Simulation summary

| formula | symmetry | case | method | remark | result |
|---|---|---|---|---|---|
| ordered VW₂.₅Mo₀.₅ | Pbam | - | DFT-r2SCAN | - | electric field gradient Vzz at V 0.49 ×10²¹ V/m²; quadrupole asymmetry parameter for vanadium 0.48; absolute value of the nuclear quadrupole coupling constant of vanadium 0.611 MHz; maximum vanadium nuclear quadrupole resonance (NQR) frequency 0.128 MHz; electric field gradient Vzz at Mo -2.29 ×10²¹ V/m²; quadrupole asymmetry parameter for molybdenum 0.57 |
| Y₂Cr₃O₁₂ | Fddd | - | r2SCAN+SOC | - | valence-band spin splitting Δv 0.00 meV; spin-splitting coefficient αVB 0.00 eV Å; conduction-band spin splitting Δc 0.00 meV; k-linear conduction-band spin-splitting coefficient 0.00 eV Å |
| ordered Cd₀.₇₅Zn₀.₂₅O | Pmn2₁ | substitutional Al on the Zn site, in the growth that favours it most | r2SCAN with HSE06 band edges | further charges may be stable; Its formation energy is below zero at every Fermi level, so either the crystal takes up this defect in bulk, or a competing phase that would limit it isn't listed | defect formation energy at the valence band maximum (q = +1) -2.24 eV |
| AgGa3Al12 | P4/mmm | - | DFT-r2SCAN | - | unscreened intraband plasma energy 9.13 eV; lowest of the three principal unscreened plasma energies 7.35 eV; position of the lowest plasmon resonance 15.08 eV; LSPR quality factor −ε′/ε″ (λ = 633 nm) 3.6; solar absorptivity of the opaque material 7 %; visible transmittance T_vis at a film thickness of 10 nm 10 % |
| LaZn₃Al | Cmme | - | DFT-r2SCAN | - | plasma energy ħω_p 4.71 eV; √⟨v_F²⟩ 5.89 ×10⁵ m/s; product of resistivity and mean free path 14.5 ×10⁻¹⁶ Ω m²; minimum plasma frequency 4.41 eV; maximum plasma frequency 5.00 eV; ρλ product along the best axis 13.7 ×10⁻¹⁶ Ω m² |
| V₂O₃ | P1̄ | - | r2SCAN+U | - | ΔE to next VB (same spin) 0.01 eV |
| SrCoZnGe2 | I-4m2 | - | r2SCAN+SOC | - | orbital moment of Co for c-axis magnetisation 0.108 Bohr magnetons |
| Gd2Si2O7 | P-1 | - | DFT-r2SCAN | - | B0 136 GPa |